DFT results

formula & space group & functional & result \\
\hline
Cu2 Pt2 Ti1 & I4/mmm, #139 & DFT (PBEsol) & unit-cell volume 138.7 Å³; number of formula units Z 2 \\
chalcopyrite CuGaS$_2$ & I$\bar{4}$2d, #122 & r2SCAN meta-GGA & unit-cell volume (Z = 4) 297.6 Å³ \\
Br5 I2 Pb2 Rb3 & I4/mmm, #139 & r2SCAN+rVV10 & unit-cell volume (Z = 2) 1013 Å³ \\
Al1 Po2 Tl1 & I4/mcm, #140 & DFT-LDA & unit-cell volume 491.2 Å³; number of atoms in the cell 16 \\
Ga1 Hf1 Mo1 & P4/nmm, #129 & DFT (PBEsol) & unit-cell volume 102.2 Å³; number of formula units Z 2 \\
Fe3 Li4 Mn1 O8 & P$\bar{1}$, #2 & PBE+U & unit-cell volume 150.7 Å³; number of atoms in the cell 16 \\
Cs2 F6 Rb1 Sb1 & I4/m, #87 & PET-OMat-S (machine-learned potential) & unit-cell volume 472.1 Å³; number of formula units Z 2 \\
Ba1 Ge2 Ni2 & Fmmm, #69 & BEEF-vdW & unit-cell volume 417.1 Å³; number of atoms in the cell 20 \\
Aurivillius phase Bi$_2$CoO$_2$F$_4$ & I4/mmm, #139 & r2SCAN+U+rVV10 & unit-cell volume 234.7 Å³; number of atoms in the cell 18 \\
ceria (CeO2) & Fm-3m & r2SCAN meta-GGA & unit-cell volume (12 atoms) 160.6 Å³ \\
Mg1 Ni1 P1 & Pnma, #62 & r2SCAN meta-GGA & unit-cell volume 161.2 Å³; number of formula units Z 4; volume per atom 13.43 Å³ \\
Bi1 Ga2 Nb4 Rh4 Sb1 & I$\bar{4}$, #82 & HSEsol & unit-cell volume 436.8 Å³; number of atoms in the cell 24; volume per atom 18.20 Å³ \\